Computed values

r²SCAN+SOC run on CrAlCa2O5 (Ima2) finished: orbital moment of Cr for c-axis magnetisation = -0.027 μ_B, orbital magnetic moment of chromium with spins along the a axis = -0.022 μ_B
PBE0 run on Ti2CS MAX phase finished: elastic stiffness c33 = 399 GPa, elastic stiffness c44 = 175 GPa, elastic stiffness c66 = 112 GPa
r2SCAN run on CuRb3Ge4 (Pmmn) finished: EFG Vzz (Cu) = -8.03 ×10²¹ V/m², electric field gradient asymmetry η at the copper nucleus = 0.13, absolute value of eQV_zz/h at the copper nucleus = 42.7 MHz, highest Cu NQR frequency = 21.4 MHz
r²SCAN+U run on MnCd2SrF8 (I-4) finished: site-averaged Mn spin moment (incl. induced contributions) = 5 μ_B
HSE06 run on GaBa12Si3S20 (Pm) finished: calculated electronic band gap = 0.9 eV
r2SCAN run on MoSc6As2 (P-62m) finished: magnetic moment per atom = 0.0 μB/atom
r²SCAN+D4 run on Sc2ZrC2Bi2 (R-3m) finished: cell volume per atom = 20 A^3/atom
r2SCAN run on Zr6IrPd5 (Immm) finished: bandwidth of hyperbolic dispersion = 0.00 eV, ⟨ε2^inter⟩ (800–2500 nm) = 45
r2SCAN run on Pd12Fe3Cr (P4/mmm) finished: EFG Vzz (Cr) = -1.35 ×10²¹ V/m², electric field gradient asymmetry η at the chromium nucleus = 0.00, absolute value of eQV_zz/h at the chromium nucleus = 4.89 MHz, highest Cr NQR frequency = 2.44 MHz
r2SCAN run on rhombohedral UCaO4 finished: highest zone-center phonon frequency of the computed cell = 690.6 cm-1
HSE06 run on FeCrSc (C2/m) finished: calculated electronic band gap = 0.0 eV
r²SCAN+rVV10 run on Ga2AsP(100) [zincblende (110)] covered by AuSn(10-11) finished: shortest film–substrate distance = 2.39 Å, dipole-induced potential shift at the interface = -0.28 eV
r²SCAN+rVV10 shifted to the HSE06 gap run on SnLiRbAs2 (C2/m) finished: calculated energy difference ΔE (absorption onset minus band gap) = 0.08 eV, direct absorption onset at α = 10 μm⁻¹ = 2.43 eV, direct optical absorption coefficient α at λ = 589 nm = 6.2 per μm, ideal solar cell efficiency η (thickness L = 0.5 μm, direct absorption) = 18.1 %
BEEF-vdW run on chalcopyrite GaCuS2 (I-42d) finished: formation energy from the elements = -0.6 eV per atom
r2SCAN run on alpha-Mg2V2O7 (P21/c) (remark: without LO-TO splitting) finished: top zone-centre optical mode = 999 cm-1
r²SCAN+U run on Zn2MnTeO6 (C2/c), at 300 K finished: lattice thermal conductivity (κl) along [100] = 7.3 W/m·K, lattice thermal conductivity along the b axis = 9.4 W/m·K, lattice thermal conductivity κl in the c direction = 10 W/m·K